With HSE, we obtain for a vacancy of Ti next to interstitial H in anatase TiO2 [I41/amd] an association energy (positive = bound) for (Vac<sub>Ti</sub>-H<sub>i</sub>)<sup>-3</sup> formed from Vac<sub>Ti</sub><sup>-4</sup> + H<sub>i</sub><sup>+1</sup> of 1.13 eV.

With HSE, we obtain for the Sn<sub>Si</sub>–Se<sub>Si</sub> center in diamond cubic silicon [Fd-3m, no. 227] an association energy (positive = bound) for (Se<sub>Si</sub>-Sn<sub>Si</sub>)<sup>+2</sup> formed from Se<sub>Si</sub><sup>+2</sup> + Sn<sub>Si</sub><sup>0</sup> of 0.34 eV, an association energy (positive = bound) for (Se<sub>Si</sub>-Sn<sub>Si</sub>)<sup>+1</sup> formed from Se<sub>Si</sub><sup>+1</sup> + Sn<sub>Si</sub><sup>0</sup> of 0.28 eV and an association energy (positive = bound) for (Se<sub>Si</sub>-Sn<sub>Si</sub>)<sup>0</sup> formed from Se<sub>Si</sub><sup>0</sup> + Sn<sub>Si</sub><sup>0</sup> of 0.23 eV.

With HSE, we obtain for the F<sub>O</sub>–Al<sub>Hf</sub> center in HZO [Pc, no. 7] (an ordered alloy) an association energy (positive = bound) for Fermi energy at mid-gap of 0.58 eV, an association energy (positive = bound) for Fermi energy at the conduction band edge of 0.33 eV and an association energy (positive = bound) for neutral defects of 4.80 eV.

Calculations on a vacancy of As next to interstitial H in zinc-blende AlAs [F-43m] with HSE yield an association energy (positive = bound) for Fermi energy at the valence band edge of 0.90 eV, an association energy (positive = bound) for Fermi energy at mid-gap of 1.87 eV, an association energy (positive = bound) for Fermi energy at the conduction band edge of 0.78 eV and an association energy (positive = bound) for neutral defects of 2.77 eV.

Calculations on the H<sub>i</sub>–S<sub>N</sub> center in cubic boron nitride [F-43m, no. 216] with HSE yield an association energy (positive = bound) for (S<sub>N</sub>-H<sub>i</sub>)<sup>0</sup> formed from S<sub>N</sub><sup>+1</sup> + H<sub>i</sub><sup>-1</sup> of 1.60 eV.

Calculations on Al on Si's site next to interstitial H in 4H-SiC [P63mc] with HSE yield an association energy (positive = bound) for Fermi energy at the valence band edge of 1.08 eV, an association energy (positive = bound) for Fermi energy at mid-gap of 1.24 eV, an association energy (positive = bound) for Fermi energy at the conduction band edge of -0.39 eV and an association energy (positive = bound) for neutral defects of 3.42 eV.

With HSE, we obtain for Se on S's site next to interstitial H in 2H-MoS2 [P63/mmc] an association energy (positive = bound) for Fermi energy at the valence band edge of 0.07 eV, an association energy (positive = bound) for Fermi energy at mid-gap of 0.07 eV, an association energy (positive = bound) for Fermi energy at the conduction band edge of 0.03 eV and an association energy (positive = bound) for neutral defects of 0.00 eV.

With r²SCAN, we obtain for interstitial F next to interstitial H in monoclinic HfO2 [P21/c] (remark: F_i–H_i can rearrange into a lower defect; F_i can rearrange into a lower defect) an association energy (positive = bound) for (F<sub>i</sub>-H<sub>i</sub>)<sup>0</sup> formed from F<sub>i</sub><sup>-1</sup> + H<sub>i</sub><sup>+1</sup> of 0.68 eV and an association energy (positive = bound) for (F<sub>i</sub>-H<sub>i</sub>)<sup>-2</sup> formed from F<sub>i</sub><sup>-1</sup> + H<sub>i</sub><sup>-1</sup> of -0.08 eV.

With HSE, we obtain for the Vac<sub>Ga</sub>–Si<sub>As</sub> center in zinc-blende gallium(III) arsenide (remark: Si_As–v_Ga can rearrange into a lower defect; v_Ga can rearrange into a lower defect) an association energy (positive = bound) for Fermi energy at mid-gap of 0.15 eV and an association energy (positive = bound) for Fermi energy at the conduction band edge of -0.96 eV.

With r²SCAN, we obtain for the Vac<sub>In</sub>–Sn<sub>In</sub> center in cubic indium(III) phosphide [F-43m, no. 216] (remark: Sn_In–v_In(+1) can rearrange into a lower defect; Sn_In–v_In can rearrange into a lower defect; v_In(0) can rearrange into a lower defect; the host may rearrange around v_In(0); v_In can rearrange into a lower defect) an association energy (positive = bound) for (Sn<sub>In</sub>-Vac<sub>In</sub>)<sup>+1</sup> formed from Sn<sub>In</sub><sup>+1</sup> + Vac<sub>In</sub><sup>0</sup> of 0.07 eV.

Calculations on the Si<sub>In</sub>–C<sub>O</sub> center in cubic indium(III) oxide with r²SCAN (remark: the host may rearrange around C_O–Si_In(+7); C_O–Si_In(+7) may not be converged; C_O(+6) may not be converged) yield an association energy (positive = bound) for (C<sub>O</sub>-Si<sub>In</sub>)<sup>+7</sup> formed from C<sub>O</sub><sup>+6</sup> + Si<sub>In</sub><sup>+1</sup> of -0.39 eV.

Calculations on the Y<sub>Zr</sub>–F<sub>O</sub> center in baddeleyite (zirconium dioxide) with HSE yield an association energy (positive = bound) for Fermi energy at mid-gap of 0.44 eV, an association energy (positive = bound) for Fermi energy at the conduction band edge of 0.33 eV and an association energy (positive = bound) for neutral defects of 5.03 eV.

Calculations on Li on Ga's site next to Li on Ga's site in beta-Ga2O3 [C2/m] with r²SCAN yield an association energy (positive = bound) for (Li<sub>Ga</sub>-Li<sub>Ga</sub>)<sup>0</sup> formed from Li<sub>Ga</sub><sup>0</sup> + Li<sub>Ga</sub><sup>0</sup> of 1.20 eV, an association energy (positive = bound) for (Li<sub>Ga</sub>-Li<sub>Ga</sub>)<sup>-1</sup> formed from Li<sub>Ga</sub><sup>-1</sup> + Li<sub>Ga</sub><sup>0</sup> of 0.91 eV and an association energy (positive = bound) for (Li<sub>Ga</sub>-Li<sub>Ga</sub>)<sup>-3</sup> formed from Li<sub>Ga</sub><sup>-2</sup> + Li<sub>Ga</sub><sup>-1</sup> of -0.26 eV.

Calculations on Ga on Mg's site next to Li on Mg's site in MgO [Fm-3m] with HSE yield an association energy (positive = bound) for (Ga<sub>Mg</sub>-Li<sub>Mg</sub>)<sup>+1</sup> formed from Ga<sub>Mg</sub><sup>+1</sup> + Li<sub>Mg</sub><sup>0</sup> of 0.13 eV, an association energy (positive = bound) for (Ga<sub>Mg</sub>-Li<sub>Mg</sub>)<sup>0</sup> formed from Ga<sub>Mg</sub><sup>+1</sup> + Li<sub>Mg</sub><sup>-1</sup> of 0.46 eV and an association energy (positive = bound) for (Ga<sub>Mg</sub>-Li<sub>Mg</sub>)<sup>-2</sup> formed from Ga<sub>Mg</sub><sup>-1</sup> + Li<sub>Mg</sub><sup>-1</sup> of -0.37 eV.

Calculations on the Vac<sub>O</sub>–Cl<sub>O</sub> center in α-aluminum oxide with r²SCAN yield an association energy (positive = bound) for (Cl<sub>O</sub>-Vac<sub>O</sub>)<sup>+3</sup> formed from Cl<sub>O</sub><sup>+1</sup> + Vac<sub>O</sub><sup>+2</sup> of -0.37 eV, an association energy (positive = bound) for (Cl<sub>O</sub>-Vac<sub>O</sub>)<sup>+2</sup> formed from Cl<sub>O</sub><sup>+1</sup> + Vac<sub>O</sub><sup>+1</sup> of -0.22 eV, an association energy (positive = bound) for (Cl<sub>O</sub>-Vac<sub>O</sub>)<sup>+1</sup> formed from Cl<sub>O</sub><sup>+1</sup> + Vac<sub>O</sub><sup>0</sup> of 0.29 eV and an association energy (positive = bound) for (Cl<sub>O</sub>-Vac<sub>O</sub>)<sup>0</sup> formed from Cl<sub>O</sub><sup>+1</sup> + Vac<sub>O</sub><sup>-1</sup> of 1.57 eV.

Calculations on Si on In's site next to Zn on Ga's site in CuAu-I ordered InGaAs2 [P-4m2] (an ordered alloy) with HSE yield an association energy (positive = bound) for Fermi energy at the valence band edge of 0.29 eV, an association energy (positive = bound) for Fermi energy at mid-gap of 0.29 eV, an association energy (positive = bound) for Fermi energy at the conduction band edge of 0.29 eV and an association energy (positive = bound) for neutral defects of 0.92 eV.

Calculations on the Vac<sub>O</sub>–Vac<sub>O</sub> center in wurtzite beryllia [P6<sub>3</sub>mc, no. 186] with HSE (remark: v_O–v_O(-4) may not be converged) yield an association energy (positive = bound) for (Vac<sub>O</sub>-Vac<sub>O</sub>)<sup>-4</sup> formed from Vac<sub>O</sub><sup>-2</sup> + Vac<sub>O</sub><sup>-2</sup> of 0.66 eV.

Calculations on the Vac<sub>C</sub>–Vac<sub>C</sub> center in diamond (carbon) with HSE yield an association energy (positive = bound) for Fermi energy at the valence band edge of 2.98 eV, an association energy (positive = bound) for Fermi energy at mid-gap of 3.26 eV, an association energy (positive = bound) for Fermi energy at the conduction band edge of 1.81 eV and an association energy (positive = bound) for neutral defects of 3.75 eV.

Calculations on W on In's site next to a vacancy of Ga in InGaZnO4 [P2/m] (an ordered alloy) with r²SCAN (remark: W_In–v_Ga can rearrange into a lower defect; W_In(+3) may not be converged; v_Ga(-1) can rearrange into a lower defect; v_Ga can rearrange into a lower defect) yield an association energy (positive = bound) for (W<sub>In</sub>-Vac<sub>Ga</sub>)<sup>+2</sup> formed from W<sub>In</sub><sup>+3</sup> + Vac<sub>Ga</sub><sup>-1</sup> of 1.67 eV.

Calculations on the H<sub>i</sub>–P<sub>Si</sub> center in hafnon (hafnium orthosilicate) with HSE (remark: some electrons of P_Si–H_i(-4) may be the host's own; some electrons of P_Si(-3) may be the host's own) yield an association energy (positive = bound) for (P<sub>Si</sub>-H<sub>i</sub>)<sup>-4</sup> formed from P<sub>Si</sub><sup>-3</sup> + H<sub>i</sub><sup>-1</sup> of -0.15 eV.

Calculations on the Fe<sub>Ga</sub>–C<sub>Ga</sub> center in hexagonal gallium(III) nitride with HSE yield an association energy (positive = bound) for (C<sub>Ga</sub>-Fe<sub>Ga</sub>)<sup>+2</sup> formed from C<sub>Ga</sub><sup>+2</sup> + Fe<sub>Ga</sub><sup>0</sup> of 0.24 eV, an association energy (positive = bound) for (C<sub>Ga</sub>-Fe<sub>Ga</sub>)<sup>+1</sup> formed from C<sub>Ga</sub><sup>+1</sup> + Fe<sub>Ga</sub><sup>0</sup> of 0.09 eV and an association energy (positive = bound) for (C<sub>Ga</sub>-Fe<sub>Ga</sub>)<sup>0</sup> formed from C<sub>Ga</sub><sup>+1</sup> + Fe<sub>Ga</sub><sup>-1</sup> of 0.81 eV.

Calculations on Na on Cd's site next to Na on Cd's site in zinc-blende CdTe [F-43m] with HSE yield an association energy (positive = bound) for Fermi energy at mid-gap of -0.33 eV and an association energy (positive = bound) for Fermi energy at the conduction band edge of -0.33 eV.

With HSE, we obtain for the O<sub>i</sub>–F<sub>O</sub> center in A-type lanthana (remark: the host may rearrange around F_O–O_i(+1)) an association energy (positive = bound) for (F<sub>O</sub>-O<sub>i</sub>)<sup>+1</sup> formed from F<sub>O</sub><sup>+1</sup> + O<sub>i</sub><sup>0</sup> of -0.07 eV.

With HSE, we obtain for the S<sub>N</sub>–Li<sub>Al</sub> center in wurtzite aluminum nitride an association energy (positive = bound) for Fermi energy at the valence band edge of 1.14 eV, an association energy (positive = bound) for Fermi energy at mid-gap of 1.97 eV, an association energy (positive = bound) for Fermi energy at the conduction band edge of 1.66 eV and an association energy (positive = bound) for neutral defects of 5.67 eV.

Calculations on Si on Ge's site next to interstitial H in diamond-cubic Ge [Fd-3m] with HSE yield an association energy (positive = bound) for Fermi energy at the valence band edge of 0.03 eV, an association energy (positive = bound) for Fermi energy at mid-gap of 0.21 eV, an association energy (positive = bound) for Fermi energy at the conduction band edge of 0.35 eV and an association energy (positive = bound) for neutral defects of 0.12 eV.